Na7LiS4 in P-43m by GGA-PBEsol (remark: doubtful) -> Grüneisen constant γ at 300 K 1.411
rocksalt SnTe, at p = 6 GPa by GGA-PBE (remark: doubtful) -> Grüneisen constant γ at 300 K 1.570
RbAuTe in #194 by GGA-PBEsol (remark: doubtful) -> Grüneisen constant γ at 300 K 1.505
LaZn in #221 by GGA-PBEsol (remark: doubtful) -> Grüneisen constant γ at 300 K 1.080